First-principles data

formula & symmetry & functional & result \\
\hline
C5H5NS & P21/c & r²SCAN+rVV10 & calculated smallest valence-to-conduction band separation at the same k-point 2.60 eV \\
BiO8RbSe2 & R-3, #148 & HSE06 & calculated smallest valence-to-conduction band separation at the same k-point 4.88 eV; calculated energy gap including spin-orbit interaction 4.27 eV; calculated spin-orbit-corrected direct band-gap energy 4.35 eV \\
Ba2O9Re2Sr & R-3m, #166 & HSE06 & calculated smallest valence-to-conduction band separation at the same k-point 0.74 eV \\
Cu9MnRbS13Sb4Zn & C2, #5 & HSE06 & calculated smallest valence-to-conduction band separation at the same k-point 2.13 eV; volumetric mass density 4.59 g/cm^3 \\
As2Au2KNa3 & Pm, #6 & HSE06 & calculated smallest valence-to-conduction band separation at the same k-point 1.14 eV; calculated energy gap including spin-orbit interaction 0.85 eV; calculated spin-orbit-corrected direct band-gap energy 1.05 eV \\
AlWO4 & C2/m & HSE06 & calculated smallest valence-to-conduction band separation at the same k-point 2.39 eV \\
Tl2MnUCl8 & P2/m & HSE06 & calculated smallest valence-to-conduction band separation at the same k-point 2.70 eV \\
SbI3Br2Cl6 & P-1 & HSE06 & calculated smallest valence-to-conduction band separation at the same k-point 2.11 eV; calculated energy gap including spin-orbit interaction 2.02 eV; calculated spin-orbit-corrected direct band-gap energy 2.04 eV \\
PaIrS4 & Cccm & HSE06 & calculated smallest valence-to-conduction band separation at the same k-point 1.66 eV; calculated energy gap including spin-orbit interaction 1.71 eV; calculated spin-orbit-corrected direct band-gap energy 1.73 eV \\
C15H13N3O5 & P-1, #2 & HSE06 & calculated smallest valence-to-conduction band separation at the same k-point 2.69 eV; calculated energy gap including spin-orbit interaction 2.67 eV \\
CLi2N2 & I4/mmm, #139 & HSE06 & calculated smallest valence-to-conduction band separation at the same k-point 4.88 eV \\
BaBe2N2 & I4/mcm, #140 & HSE06 & calculated smallest valence-to-conduction band separation at the same k-point 2.38 eV; calculated energy gap including spin-orbit interaction 2.32 eV \\